{"compound": "GaAlSb2", "space_group": "Cm", "method": "MACE-MPA-0 (machine-learned potential)", "cell volume V (8 atoms) [Å³]": 191.7}
{"compound": "LaGd3O6", "space_group": "P3m1", "method": "PBE", "cell volume V (Z = 1) [Å³]": 150.0}
{"compound": "KAg2BN2", "space_group": "I4/mmm", "method": "PET-OMAD-S (machine-learned potential)", "cell volume V [Å³]": 174.5, "number of formula units Z": 2}
{"compound": "Cs2Be2PAs", "space_group": "P-6m2", "method": "r2SCAN", "cell volume V [Å³]": 152.8, "number of atoms in the cell": 6}
{"compound": "calcium dichloride (CaCl2)", "space_group": "Fm-3m", "method": "PBEsol", "cell volume V [Å³]": 291.5, "number of formula units Z": 4, "volume per atom [Å³]": 24.29}
{"compound": "WMo3N2", "space_group": "Imm2", "method": "PET-OMAD-S (machine-learned potential)", "cell volume V [Å³]": 142.8, "number of atoms in the cell": 12, "volume per atom [Å³]": 11.90}
{"compound": "Cs2Ru8Ir4Al7Ge3Si2", "space_group": "I4/mmm", "method": "r2SCAN", "cell volume V (52 atoms) [Å³]": 958.4}
{"compound": "MgScRhSn", "space_group": "F-43m", "method": "r2SCAN+rVV10", "cell volume V [Å³]": 294.4, "number of atoms in the cell": 16, "volume per atom [Å³]": 18.40}
{"compound": "zirconium titanate (ZrTiO4)", "space_group": "C2", "method": "SevenNet-0 (machine-learned potential)", "cell volume V (24 atoms) [Å³]": 639.6}
{"compound": "Y2Pt3CuSn4", "space_group": "P-4m2", "method": "r2SCAN", "cell volume V (Z = 1) [Å³]": 214.0}
{"compound": "La4CoAg3", "space_group": "P4/mmm", "method": "r2SCAN", "cell volume V (Z = 1) [Å³]": 211.8, "volume per atom [Å³]": 26.47}
{"compound": "Ba4Ni4MoO3(PO4)(P2O7)3", "space_group": "P1", "method": "r2SCAN+U", "cell volume V [Å³]": 577.3, "number of atoms in the cell": 44}
{"compound": "Na2LaScTe4", "space_group": "P2/m", "method": "r2SCAN", "cell volume V (8 atoms) [Å³]": 256.1}
{"compound": "Li7US6", "space_group": "R3", "method": "r2SCAN", "cell volume V (hexagonal axes) [Å³]": 780.4, "number of atoms in the cell": 42}
{"compound": "Mg2NbN3", "space_group": "C2/c", "method": "MS2", "cell volume V [Å³]": 495.4, "number of formula units Z": 8, "volume per atom [Å³]": 10.32}
{"compound": "CuCo3Al2", "space_group": "P4/mmm", "method": "LDA", "cell volume V [Å³]": 64.89, "number of atoms in the cell": 6, "volume per atom [Å³]": 10.81}
{"compound": "Ti3SeO5", "space_group": "P31m", "method": "rVV10", "cell volume V (Z = 1) [Å³]": 136.5, "volume per atom [Å³]": 15.17}
{"compound": "SnHg2ZnTe4", "space_group": "P3m1", "method": "LDA", "cell volume V (Z = 1) [Å³]": 270.6}
{"compound": "Sc4HfNi5", "space_group": "P4/mmm", "method": "r2SCAN", "cell volume V [Å³]": 157.2, "number of atoms in the cell": 10}
{"compound": "MgNi6O7", "space_group": "R-3", "method": "r2SCAN+U", "cell volume V (hexagonal axes) [Å³]": 384.7, "number of atoms in the cell": 42}
{"compound": "niobium(V) fluoride (NbF5)", "space_group": "P4/n", "method": "r2SCAN+D3(BJ)", "cell volume V [Å³]": 158.8, "number of formula units Z": 2, "volume per atom [Å³]": 13.24}
{"compound": "VGa2", "space_group": "P6_222", "method": "revTPSS", "cell volume V [Å³]": 130.4, "number of atoms in the cell": 9, "volume per atom [Å³]": 14.49}
{"compound": "Cs2Rb3KBr6", "space_group": "C2/m", "method": "r2SCAN+rVV10", "cell volume V (Z = 2) [Å³]": 999.8}
{"compound": "1T-ZrTe2", "space_group": "P-3m1", "method": "r2SCAN+D4", "cell volume V [Å³]": 94.62, "number of atoms in the cell": 3}
{"compound": "P-aurous bromide", "method": "PBE+D3(BJ)", "cell volume V [Å³]": 218.3, "number of atoms in the cell": 8}
{"compound": "tellurium(IV) chloride (TeCl4)", "space_group": "C2/c", "method": "PBE", "remark": "it relaxed far from the starting structure", "cell volume V (Z = 16) [Å³]": 3200}
{"compound": "NaAuC2", "space_group": "P-6m2", "method": "r2SCAN", "cell volume V [Å³]": 86.03, "number of formula units Z": 1}
{"compound": "MgYNi2Bi2", "space_group": "P-3m1", "method": "PBEsol", "cell volume V (Z = 1) [Å³]": 118.0, "volume per atom [Å³]": 19.67}
{"compound": "silver bismuth diselenide (AgBiSe2)", "space_group": "R-3m", "method": "PBEsol", "cell volume V (hexagonal axes, Z = 3) [Å³]": 379.8, "volume per atom [Å³]": 31.65}
{"compound": "Y6Pd2Li3Ag", "space_group": "I4mm", "method": "PBEsol", "cell volume V [Å³]": 549.6, "number of formula units Z": 2}
{"compound": "LaPt2In7", "space_group": "I4/mmm", "method": "r2SCAN", "cell volume V (Z = 2) [Å³]": 474.8}
{"compound": "Cs3La3Te2S4", "space_group": "P1", "method": "MACE-MPA-0 (machine-learned potential)", "cell volume V (12 atoms) [Å³]": 448.5, "volume per atom [Å³]": 37.37}